Simulation summary

According to revPBE, C14 Os2Y (P6_3/mmc) has a total spin moment of 0.00 μB per formula unit.
According to r²SCAN, LiP (lithium monophosphide) (P2_1/c) has a total spin moment of 0.00 μB per formula unit.
At the r2SCAN+rVV10 level, potassium actinium uranium selenide (K2AcUSe4) (P2/m) shows a total spin moment of 3.00 μB per formula unit.
At the r²SCAN level, calcium titanium niobium nitride (CaTi2Nb4N10) (P2_1/m) shows a total spin moment of 0.00 μB per formula unit.
According to r2SCAN+rVV10, Mn4SiTe2 (I4/mmm) has a total spin moment of 0.00 μB per formula unit.
At the r2SCAN+rVV10 level, cesium thallium telluride (CsTl3Te4) (I422) shows a total spin moment of 0.00 μB per formula unit.
According to LDA, the Mn-Fe-Pb compound Mn2FePb (P4/mmm) (remark: doubtful: it relaxed to a cell whose proportions differ from the given one's by over 8%; another spin order may be lower) has a total spin moment of 5.87 μB per formula unit.
At the r²SCAN level, the Ho-Co-Al compound Ho2CoAl8 (P4/mmm) (remark: 4f moments left out) shows a total spin moment of 0.00 μB per formula unit.
At the MS0 level, Mn4HgS2Te3 (R3m) (remark: not the ground state) shows a total spin moment of 20.0 μB per formula unit.
According to r2SCAN+rVV10, the Sc-Cu-Sn compound ScCuSn (P6_3mc) has a total spin moment of 0.00 μB per formula unit.
At the HSE06 level, Be5S3O12Cl4 (P-4) shows a total spin moment of 0.00 μB per formula unit.
At the r²SCAN level, Fe2Zn3Ba4Ge3O16 (P2_1) shows a total spin moment of 0.00 μB per formula unit.
At the r²SCAN level, the Sc-Zr-Mn-Al compound ScZrMnAl3 (P-3m1) shows a total spin moment of 0.00 μB per formula unit.
At the r²SCAN level, Sr2Ir2In (C2/c) shows a total spin moment of 0.00 μB per formula unit.
According to GGA-PBE, LiRhPtAl4 (P4/mmm) has a total spin moment of 0.00 μB per formula unit.
At the r2SCAN+rVV10 level, barium bismuth oxide (Ba5Bi3O11) (Amm2) shows a total spin moment of 0.00 μB per formula unit.
At the r²SCAN level, samarium yttrium gold antimonide (Sm2YAu3Sb4) (I-42d) (remark: 4f moments left out) shows a total spin moment of 0.00 μB per formula unit.
At the r2SCAN+rVV10 level, La3CsO4F2 (P-3m1) shows a total spin moment of 0.00 μB per formula unit.
According to HSE06+D3, tetragonal barium tetrafluorostannate has a total spin moment of 0.00 μB per formula unit.
At the r²SCAN level, the Zr-Rh-In-Al compound Zr7RhInAl (P4/mmm) shows a total spin moment of 0.00 μB per formula unit.
At the r²SCAN level, chromium rhodium sulfide (Cr2RhS4) (Fd-3m) shows a total spin moment of 3.44 μB per formula unit.
At the r2SCAN+D3(BJ) level, zirconium vanadium tin selenide (ZrV2SnSe8) (C2) (remark: another spin order may be lower) shows a total spin moment of 2.15 μB per formula unit.
At the r²SCAN level, strontium lutetium scandium oxide (Sr16LuSc15O40) (Cm) shows a total spin moment of 0.00 μB per formula unit.
According to r2SCANh, Zn20Al19Sb3As20S18 (Cm) has a total spin moment of 0.00 μB per formula unit.
At the r2SCAN+U level, strontium titanium vanadium oxide (Sr2TiVO6) (C2/m) shows a total spin moment of 0.00 μB per formula unit.
At the r²SCAN level, SnBaTeO6 (P312) shows a total spin moment of 0.00 μB per formula unit.
At the r²SCAN level, Heusler GaTaNi2 shows a total spin moment of 0.00 μB per formula unit.
According to r²SCAN, zinc tantalum niobium oxide (ZnTaNbO6) (Cm) has a total spin moment of 0.00 μB per formula unit.
According to SCAN, the Pt-Ni compound PtNi (C2/m) has a total spin moment of 1.35 μB per formula unit.
At the r²SCAN level, zirconium titanium hydride (ZrTi3H4) (Fmmm) (remark: the magnetic order is undecided) shows a total spin moment of 0.06 μB per formula unit.
According to vdW-DF3-opt2, Y2CF2 (R-3m) has a total spin moment of 0.00 μB per formula unit.
According to r²SCAN, 2H-LiTaS2 (P63/mmc) has a total spin moment of 0.00 μB per formula unit.